Computed values

* monoclinic LiBi2SbO6 [C2/c, no. 15]: DFT-r2SCAN clamped-ion permittivity ε∞ computed with the r2SCAN functional 4.76
* Cu3TaS4 [I-42m]: DFT-r2SCAN lowest optical-branch frequency at the BZ center (negative for an imaginary mode) 68.03 1/cm